Computed values

compound & space group & method & spin magnetisation [T] \\
\hline
Cr3RhAs4 & P2/m & r²SCAN + spin-orbit coupling & 0.30 \\
Ni$_{13}$Ir$_{3}$ & Amm2 & r²SCAN + spin-orbit coupling & 0.77 \\
BiMn$_{4}$Se$_{8}$ & R$\bar{3}$m & r²SCAN + spin-orbit coupling & 0.56 \\
Fr3FeH6 & Fm-3m & r²SCAN + spin-orbit coupling & 0.06 \\
Ti$_{4}$TaCo & Cmmm & r²SCAN + spin-orbit coupling & 0.15 \\
V$_{5}$WRu$_{4}$ & P4/mmm & r²SCAN + spin-orbit coupling & 0.20 \\
Fe$_{2}$Al & C2/m & r²SCAN + spin-orbit coupling & 1.57 \\
FeNi$_{14}$Al & Amm2 & r²SCAN + spin-orbit coupling & 0.81 \\
ZrCo2 & P63/mmc & r²SCAN + spin-orbit coupling & 0.64 \\
CrMnIrAl & F$\bar{4}$3m & r²SCAN + spin-orbit coupling & 0.22 \\
CaCo5Si3 & Cmcm & r²SCAN + spin-orbit coupling & 0.47 \\
Hf2NbCo & P4/mmm & r²SCAN + spin-orbit coupling & 0.15 \\